- tetragonal ThGa2 [I4_1/amd, #141]: DFT-r2SCAN intraband plasma frequency 1.82 eV, Fermi-surface rms average of v_F 4.91 ×10⁵ m/s, product of electrical resistivity ρ and carrier mean free path λ 78.1 ×10⁻¹⁶ Ω m², plasma frequency along the direction where it is lowest 1.75 eV, largest principal value of ω_p 1.86 eV, resistivity–mean free path product along the best axis 75.3 ×10⁻¹⁶ Ω m²
- rhombohedral FeGa [R-3m, #166]: DFT-r2SCAN intraband plasma frequency 3.51 eV, Fermi-surface rms average of v_F 3.62 ×10⁵ m/s, product of electrical resistivity ρ and carrier mean free path λ 21.3 ×10⁻¹⁶ Ω m², plasma frequency along the direction where it is lowest 3.50 eV, largest principal value of ω_p 3.54 eV, resistivity–mean free path product along the best axis 20.0 ×10⁻¹⁶ Ω m²
- monoclinic Sr3ScHf2As6 [C2/m, #12]: r2SCAN+rVV10 intraband plasma frequency 2.62 eV, Fermi-surface rms average of v_F 5.32 ×10⁵ m/s, product of electrical resistivity ρ and carrier mean free path λ 40.3 ×10⁻¹⁶ Ω m², plasma frequency along the direction where it is lowest 2.00 eV, largest principal value of ω_p 2.89 eV, resistivity–mean free path product along the best axis 33.1 ×10⁻¹⁶ Ω m²
- monoclinic Mg4Pt2Ag3 [C2/m, #12]: DFT-r2SCAN intraband plasma frequency 6.61 eV, Fermi-surface rms average of v_F 9.49 ×10⁵ m/s, product of electrical resistivity ρ and carrier mean free path λ 11.2 ×10⁻¹⁶ Ω m², plasma frequency along the direction where it is lowest 6.39 eV, largest principal value of ω_p 6.85 eV, resistivity–mean free path product along the best axis 10.5 ×10⁻¹⁶ Ω m²
- monoclinic Pd4GaBi5 [C2/m, #12]: DFT-r2SCAN intraband plasma frequency 4.06 eV, Fermi-surface rms average of v_F 6.16 ×10⁵ m/s, product of electrical resistivity ρ and carrier mean free path λ 19.9 ×10⁻¹⁶ Ω m², plasma frequency along the direction where it is lowest 2.88 eV, largest principal value of ω_p 5.07 eV, resistivity–mean free path product along the best axis 14.1 ×10⁻¹⁶ Ω m²
- orthorhombic TiCu5Au6 [Immm, #71]: DFT-r2SCAN intraband plasma frequency 4.10 eV, Fermi-surface rms average of v_F 4.86 ×10⁵ m/s, product of electrical resistivity ρ and carrier mean free path λ 15.6 ×10⁻¹⁶ Ω m², plasma frequency along the direction where it is lowest 2.75 eV, largest principal value of ω_p 4.92 eV, resistivity–mean free path product along the best axis 11.6 ×10⁻¹⁶ Ω m²
- monoclinic Ba6Pd2Cu [C2/m, #12]: r2SCAN+rVV10 intraband plasma frequency 2.40 eV, Fermi-surface rms average of v_F 3.62 ×10⁵ m/s, product of electrical resistivity ρ and carrier mean free path λ 32.5 ×10⁻¹⁶ Ω m², plasma frequency along the direction where it is lowest 2.34 eV, largest principal value of ω_p 2.45 eV, resistivity–mean free path product along the best axis 31.6 ×10⁻¹⁶ Ω m²
- monoclinic GaSi2Te6 [C2/c, #15]: r2SCAN+rVV10 intraband plasma frequency 1.27 eV, Fermi-surface rms average of v_F 2.21 ×10⁵ m/s, product of electrical resistivity ρ and carrier mean free path λ 71.3 ×10⁻¹⁶ Ω m², plasma frequency along the direction where it is lowest 0.90 eV, largest principal value of ω_p 1.59 eV, resistivity–mean free path product along the best axis 47.9 ×10⁻¹⁶ Ω m²
- orthorhombic La3RhSn [Amm2, #38]: DFT-r2SCAN intraband plasma frequency 1.42 eV, Fermi-surface rms average of v_F 2.17 ×10⁵ m/s, product of electrical resistivity ρ and carrier mean free path λ 59.2 ×10⁻¹⁶ Ω m², plasma frequency along the direction where it is lowest 1.24 eV, largest principal value of ω_p 1.54 eV, resistivity–mean free path product along the best axis 52.8 ×10⁻¹⁶ Ω m²
- tetragonal Zr3InN [P4/mbm, #127]: DFT-r2SCAN intraband plasma frequency 2.24 eV, Fermi-surface rms average of v_F 2.83 ×10⁵ m/s, product of electrical resistivity ρ and carrier mean free path λ 29.8 ×10⁻¹⁶ Ω m², plasma frequency along the direction where it is lowest 2.15 eV, largest principal value of ω_p 2.41 eV, resistivity–mean free path product along the best axis 28.3 ×10⁻¹⁶ Ω m²
- Ni3Pt4B2 [C2/m]: DFT-r2SCAN intraband plasma frequency 4.57 eV, Fermi-surface rms average of v_F 4.30 ×10⁵ m/s, product of electrical resistivity ρ and carrier mean free path λ 10.8 ×10⁻¹⁶ Ω m², plasma frequency along the direction where it is lowest 4.00 eV, largest principal value of ω_p 5.45 eV, resistivity–mean free path product along the best axis 7.80 ×10⁻¹⁶ Ω m²
- tetragonal RhAu2Zn4 [I4/mmm, #139]: DFT-r2SCAN intraband plasma frequency 7.00 eV, Fermi-surface rms average of v_F 8.91 ×10⁵ m/s, product of electrical resistivity ρ and carrier mean free path λ 9.37 ×10⁻¹⁶ Ω m², plasma frequency along the direction where it is lowest 6.67 eV, largest principal value of ω_p 7.15 eV, resistivity–mean free path product along the best axis 9.18 ×10⁻¹⁶ Ω m²
- hexagonal PdTa3S6 [P6_3/mcm, #193]: DFT-r2SCAN intraband plasma frequency 2.18 eV, Fermi-surface rms average of v_F 2.36 ×10⁵ m/s, product of electrical resistivity ρ and carrier mean free path λ 27.5 ×10⁻¹⁶ Ω m², plasma frequency along the direction where it is lowest 2.03 eV, largest principal value of ω_p 2.26 eV, resistivity–mean free path product along the best axis 26.8 ×10⁻¹⁶ Ω m²
- cubic SrYAgSn [F-43m, #216]: DFT-r2SCAN intraband plasma frequency 2.90 eV, Fermi-surface rms average of v_F 4.52 ×10⁵ m/s, product of electrical resistivity ρ and carrier mean free path λ 30.4 ×10⁻¹⁶ Ω m²
- monoclinic Sr8PtIn2 [C2/m, #12]: DFT-r2SCAN intraband plasma frequency 1.64 eV, Fermi-surface rms average of v_F 2.35 ×10⁵ m/s, product of electrical resistivity ρ and carrier mean free path λ 47.2 ×10⁻¹⁶ Ω m², plasma frequency along the direction where it is lowest 1.46 eV, largest principal value of ω_p 1.77 eV, resistivity–mean free path product along the best axis 42.6 ×10⁻¹⁶ Ω m²
- MgHf3Pd12 [P4/mmm]: DFT-r2SCAN intraband plasma frequency 3.46 eV, Fermi-surface rms average of v_F 5.04 ×10⁵ m/s, product of electrical resistivity ρ and carrier mean free path λ 23.5 ×10⁻¹⁶ Ω m², plasma frequency along the direction where it is lowest 2.65 eV, largest principal value of ω_p 3.79 eV, resistivity–mean free path product along the best axis 19.4 ×10⁻¹⁶ Ω m²
- tetragonal Ca3MgAg2 [P4/mmm, #123]: DFT-r2SCAN intraband plasma frequency 5.52 eV, Fermi-surface rms average of v_F 6.29 ×10⁵ m/s, product of electrical resistivity ρ and carrier mean free path λ 11.5 ×10⁻¹⁶ Ω m², plasma frequency along the direction where it is lowest 5.40 eV, largest principal value of ω_p 5.59 eV, resistivity–mean free path product along the best axis 11.2 ×10⁻¹⁶ Ω m²
- cubic MnPtCuGa [F-43m, #216]: DFT-r2SCAN intraband plasma frequency 6.82 eV, Fermi-surface rms average of v_F 8.80 ×10⁵ m/s, product of electrical resistivity ρ and carrier mean free path λ 9.64 ×10⁻¹⁶ Ω m², spin polarization of the current 46 %
- tetragonal MgPd4Zn2Ge [P4/mmm, #123]: DFT-r2SCAN intraband plasma frequency 6.56 eV, Fermi-surface rms average of v_F 8.07 ×10⁵ m/s, product of electrical resistivity ρ and carrier mean free path λ 9.52 ×10⁻¹⁶ Ω m², plasma frequency along the direction where it is lowest 6.25 eV, largest principal value of ω_p 6.71 eV, resistivity–mean free path product along the best axis 9.07 ×10⁻¹⁶ Ω m²
- tetragonal Ti6ZnIn [P4/mmm, #123]: DFT-r2SCAN intraband plasma frequency 2.47 eV, Fermi-surface rms average of v_F 2.16 ×10⁵ m/s, product of electrical resistivity ρ and carrier mean free path λ 18.6 ×10⁻¹⁶ Ω m², plasma frequency along the direction where it is lowest 2.41 eV, largest principal value of ω_p 2.58 eV, resistivity–mean free path product along the best axis 16.4 ×10⁻¹⁶ Ω m²
- tetragonal CaMgZn [P4/nmm, #129]: DFT-r2SCAN intraband plasma frequency 5.52 eV, Fermi-surface rms average of v_F 7.34 ×10⁵ m/s, product of electrical resistivity ρ and carrier mean free path λ 12.4 ×10⁻¹⁶ Ω m², plasma frequency along the direction where it is lowest 3.60 eV, largest principal value of ω_p 6.26 eV, resistivity–mean free path product along the best axis 9.73 ×10⁻¹⁶ Ω m²
- orthorhombic CaIrZn4 [Pmma, #51]: DFT-r2SCAN intraband plasma frequency 3.85 eV, Fermi-surface rms average of v_F 5.40 ×10⁵ m/s, product of electrical resistivity ρ and carrier mean free path λ 19.0 ×10⁻¹⁶ Ω m², plasma frequency along the direction where it is lowest 3.04 eV, largest principal value of ω_p 4.88 eV, resistivity–mean free path product along the best axis 11.8 ×10⁻¹⁶ Ω m²
- monoclinic PdPt2Te4 [C2/m, #12]: DFT-r2SCAN intraband plasma frequency 3.31 eV, Fermi-surface rms average of v_F 5.33 ×10⁵ m/s, product of electrical resistivity ρ and carrier mean free path λ 26.1 ×10⁻¹⁶ Ω m², plasma frequency along the direction where it is lowest 3.13 eV, largest principal value of ω_p 3.60 eV, resistivity–mean free path product along the best axis 22.5 ×10⁻¹⁶ Ω m²
- orthorhombic Ba2NiPdIn4 [Amm2, #38]: DFT-r2SCAN intraband plasma frequency 3.41 eV, Fermi-surface rms average of v_F 4.97 ×10⁵ m/s, product of electrical resistivity ρ and carrier mean free path λ 22.2 ×10⁻¹⁶ Ω m², plasma frequency along the direction where it is lowest 3.24 eV, largest principal value of ω_p 3.67 eV, resistivity–mean free path product along the best axis 19.7 ×10⁻¹⁶ Ω m²